First-principles data

We ran r2SCAN+rVV10 on BaAuNpTe3 [Cmcm] and found that its E above hull is 0.0 meV/atom, its E_coh is 4.40 eV per atom and its mass density is 8.13 g/cc.
When LiBrF4 [I-4] is calculated with DFT (r2SCAN), the E above hull is 29 meV/atom, the E_coh is 2.73 eV per atom and the mass density is 2.99 g/cc.
When Cs2NbSeS2 [C2/m] is calculated with r2SCAN+rVV10, the E above hull is 32 meV/atom, the E_coh is 4.28 eV per atom and the mass density is 3.85 g/cc.
When C11H11BrS3Si [P-1] is calculated with r2SCAN+rVV10, the E above hull is 231 meV/atom, the E_coh is 4.67 eV per atom and the mass density is 1.76 g/cc.